Computed values

| formula | symmetry | theory | remark | result |
|---|---|---|---|---|
| Nb2NiSe2S4 | C2/m | HSE06+SOC | - | thermopower S (undoped, T = 900 K) -6 μV/K |
| Cu2MgSiSe2S2 | Fmm2, #42 | r2SCAN+SOC | - | thermopower S (undoped, T = 900 K) -629 μV/K |
| calcium monophosphide (CaP) | P-62m, #189 | r2SCAN+SOC | The undoped crystal's own electrons and holes change the coefficient by 10 μV/K or more up to 10¹⁸ per cm³ at 600 K and up to 10¹⁹ at 900 K, and the second set's often at heavier doping and lower temperature too. Those values, of which some even have their sign reversed, hang on the gap, and on giving electrons and holes the same relaxation time. r2SCAN usually makes a gap too narrow. HSE06 gives these bands a gap of 0.97 eV | thermopower S (undoped, a direction, 300 K) 710 μV/K; thermopower S (undoped, a direction, 600 K) 442 μV/K; thermopower S (undoped, a direction, 900 K) 309 μV/K; undoped c-axis Seebeck coefficient at room temperature -632 μV/K; undoped c-axis Seebeck coefficient at 600 K -386 μV/K; undoped c-axis Seebeck coefficient at 900 K -292 μV/K |
| orthorhombic inverse perovskite Ca3GeO | Pnma, #62 | HSE06+SOC | - | thermopower S (undoped, a direction, 900 K) 16 μV/K |
| SrIn2P2 | P63/mmc, #194 | r2SCAN+SOC | The undoped crystal's own electrons and holes change the coefficient by 10 μV/K or more up to 10¹⁸ per cm³ at 900 K, and the second set's often at heavier doping and lower temperature too. Those values hang on the gap, and on giving electrons and holes the same relaxation time. r2SCAN usually makes a gap too narrow. HSE06 gives these bands a gap of 1.03 eV | thermopower S (undoped, T = 600 K) -43 μV/K |
| Cd2ZnSe2S | Cmc21, #36 | r2SCAN+SOC | - | thermopower S (undoped, a direction, 900 K) -612 μV/K; Seebeck coefficient S_b of the undoped material at 900 K -632 μV/K; undoped c-axis Seebeck coefficient at 900 K -679 μV/K |
| yttrium(III) selenide (Y2Se3) | C2/m, #12 | HSE06+SOC | - | thermopower S (undoped, best-conducting direction, 900 K) -434 μV/K; intrinsic thermopower along the second most conductive direction at 900 K -386 μV/K; S (undoped, third-best conducting axis, 900 K) -246 μV/K |
| Y2CuInS4 | Cmcm, #63 | r2SCAN+SOC | The undoped crystal's own electrons and holes change the coefficient by 10 μV/K or more up to 10¹⁸ per cm³ at 900 K, and the second set's often at heavier doping and lower temperature too. Those values hang on the gap, and on giving electrons and holes the same relaxation time. r2SCAN usually makes a gap too narrow. HSE06 gives these bands a gap of 1.35 eV | thermopower S (undoped, a direction, 600 K) -337 μV/K; thermopower S (undoped, a direction, 900 K) -276 μV/K; Seebeck coefficient S_b of the undoped material at 600 K 166 μV/K; Seebeck coefficient S_b of the undoped material at 900 K 62 μV/K; undoped c-axis Seebeck coefficient at 600 K 506 μV/K; undoped c-axis Seebeck coefficient at 900 K 439 μV/K |
| CaMoN3 | C2/m, #12 | r2SCAN+SOC | The undoped crystal's own electrons and holes change the coefficient by 10 μV/K or more up to 10¹⁹ per cm³ at 900 K, and the second set's often at heavier doping and lower temperature too. Those values hang on the gap, and on giving electrons and holes the same relaxation time. r2SCAN usually makes a gap too narrow. HSE06 gives these bands a gap of 1.73 eV | thermopower S (undoped, best-conducting direction, 600 K) 221 μV/K; thermopower S (undoped, best-conducting direction, 900 K) 93 μV/K; intrinsic thermopower along the second most conductive direction at 600 K 33 μV/K; intrinsic thermopower along the second most conductive direction at 900 K 96 μV/K; S (undoped, third-best conducting axis, 600 K) -517 μV/K; S (undoped, third-best conducting axis, 900 K) -292 μV/K |
| LaAuTeS | R-3m, #166 | r2SCAN+SOC | The undoped crystal's own electrons and holes change the coefficient by 10 μV/K or more up to 10¹⁹ per cm³ at 300 K, up to 10²⁰ at 600 K and up to 10²⁰ at 900 K, and the second set's often at heavier doping and lower temperature too. Those values, of which some even have their sign reversed, hang on the gap, and on giving electrons and holes the same relaxation time. r2SCAN can close a real gap | thermopower S (undoped, a direction, 300 K) -33 μV/K; thermopower S (undoped, a direction, 600 K) -42 μV/K; thermopower S (undoped, a direction, 900 K) -32 μV/K; undoped c-axis Seebeck coefficient at room temperature -9 μV/K; undoped c-axis Seebeck coefficient at 600 K -28 μV/K; undoped c-axis Seebeck coefficient at 900 K -57 μV/K |
| Ca3Rh(CN)3 | P63/m, #176 | r2SCAN+SOC | The undoped crystal's own electrons and holes change the coefficient by 10 μV/K or more up to 10¹⁸ per cm³ at 600 K and up to 10¹⁹ at 900 K, and the second set's often at heavier doping and lower temperature too. Those values, of which some even have their sign reversed, hang on the gap, and on giving electrons and holes the same relaxation time. r2SCAN usually makes a gap too narrow. HSE06 gives these bands a gap of 1.29 eV | thermopower S (undoped, a direction, 600 K) -477 μV/K; thermopower S (undoped, a direction, 900 K) -360 μV/K; undoped c-axis Seebeck coefficient at 600 K -400 μV/K; undoped c-axis Seebeck coefficient at 900 K -324 μV/K |
| Cu2HgGeTe3S | Cm, #8 | r2SCAN+SOC | The undoped crystal's own electrons and holes change the coefficient by 10 μV/K or more up to 10²⁰ per cm³ at 300 K, up to 10²⁰ at 600 K and up to 10²⁰ at 900 K, and the second set's often at heavier doping and lower temperature too. Those values, of which some even have their sign reversed, hang on the overlap, and on giving electrons and holes the same relaxation time. r2SCAN can close a real gap. HSE06 gives these bands a gap of 0.27 eV | thermopower S (undoped, best-conducting direction, 300 K) 40 μV/K; thermopower S (undoped, best-conducting direction, 600 K) 28 μV/K; thermopower S (undoped, best-conducting direction, 900 K) 7 μV/K; intrinsic thermopower along the second most conductive direction at room temperature -15 μV/K; intrinsic thermopower along the second most conductive direction at 600 K -31 μV/K; intrinsic thermopower along the second most conductive direction at 900 K -41 μV/K |
| CaRh2Si2 | I4/mmm, #139 | r2SCAN+SOC | The undoped crystal's own electrons and holes change the coefficient by 10 μV/K or more up to 10²¹ per cm³ at 300 K, up to 10²¹ at 600 K and up to 10²¹ at 900 K, and the second set's often at heavier doping and lower temperature too. Those values hang on the overlap, and on giving electrons and holes the same relaxation time. HSE06 gives these bands no gap | thermopower S (undoped, a direction, 300 K) -2 μV/K; thermopower S (undoped, a direction, 600 K) -3 μV/K; thermopower S (undoped, a direction, 900 K) -3 μV/K; undoped c-axis Seebeck coefficient at room temperature 2 μV/K; undoped c-axis Seebeck coefficient at 600 K 3 μV/K; undoped c-axis Seebeck coefficient at 900 K 4 μV/K |
| Ge3Te2Se | P-3m1 | r2SCAN+SOC | The undoped crystal's own electrons and holes change the coefficient by 10 μV/K or more up to 10¹⁸ per cm³ at 300 K, up to 10¹⁹ at 600 K and up to 10²⁰ at 900 K, and the second set's often at heavier doping and lower temperature too. Those values hang on the gap, and on giving electrons and holes the same relaxation time. r2SCAN usually makes a gap too narrow. HSE06 gives these bands a gap of 0.29 eV | thermopower S (undoped, T = 300 K) 118 μV/K; thermopower S (undoped, T = 600 K) 64 μV/K; thermopower S (undoped, T = 900 K) 46 μV/K |
| BiSiTe3 | R-3, #148 | r2SCAN+SOC | The undoped crystal's own electrons and holes change the coefficient by 10 μV/K or more up to 10¹⁹ per cm³ at 600 K and up to 10¹⁹ at 900 K, and the second set's often at heavier doping and lower temperature too. Those values, of which some even have their sign reversed, hang on the gap, and on giving electrons and holes the same relaxation time. r2SCAN usually makes a gap too narrow. HSE06 gives these bands a gap of 0.39 eV | thermopower S (undoped, a direction, 300 K) -368 μV/K; thermopower S (undoped, a direction, 600 K) -210 μV/K; thermopower S (undoped, a direction, 900 K) -124 μV/K; undoped c-axis Seebeck coefficient at room temperature 345 μV/K; undoped c-axis Seebeck coefficient at 600 K 324 μV/K; undoped c-axis Seebeck coefficient at 900 K 281 μV/K |
| Sn3Se2S2 | C2/m | HSE06+SOC | - | thermopower S (undoped, T = 600 K) -386 μV/K; thermopower S (undoped, T = 900 K) -293 μV/K |